Simulation summary

monoclinic ordered RuSb0.5As1.5 (Pm) by DFT-r2SCAN → energy separation between the two highest valence bands 0.28 eV
C24H27NO6 (P1) by r2SCAN+rVV10 → energy separation between the two highest valence bands 0.50 eV
hexagonal BaTe (P63/mmc) by r2SCAN+rVV10 → energy separation between the two highest valence bands 0.55 eV
tetragonal CsRb2I2Br (I4/mmm) by r2SCAN+rVV10 → energy separation between the two highest valence bands 0.00 eV
CsRh5S8 (C2/m) by DFT-r2SCAN → energy separation between the two highest valence bands 0.09 eV
cubic Ir3Si7 (Im-3m) by DFT-r2SCAN → energy separation between the two highest valence bands 0.00 eV
monoclinic Cs8Br3Cl4F (C2/m) by r2SCAN+rVV10 → energy separation between the two highest valence bands 0.00 eV
orthorhombic PbYCuS3 (Pnma) by DFT-r2SCAN → energy separation between the two highest valence bands 0.00 eV
Ba2TbInSe5 (Cmc21) by r2SCAN+rVV10 → energy separation between the two highest valence bands 0.01 eV
orthorhombic Sr3CrN4 (Pbca) by DFT-r2SCAN → energy separation between the two highest valence bands 0.00 eV
TmLuCu2O2Se2 (P4mm) by DFT-r2SCAN → energy separation between the two highest valence bands 0.00 eV
rhombohedral Nd3ScO6 (R-3) by DFT-r2SCAN → energy separation between the two highest valence bands 0.00 eV
rhombohedral RbLi6BiO6 (R-3m) by DFT-r2SCAN → energy separation between the two highest valence bands 0.08 eV
trigonal NaZnAlF6 (P-31c) by DFT-r2SCAN → energy separation between the two highest valence bands 0.00 eV
triclinic ZrTi2O6 (P1) by DFT-r2SCAN → energy separation between the two highest valence bands 0.03 eV
tetragonal Na3AsS4 (P-421c) by DFT-r2SCAN → energy separation between the two highest valence bands 0.00 eV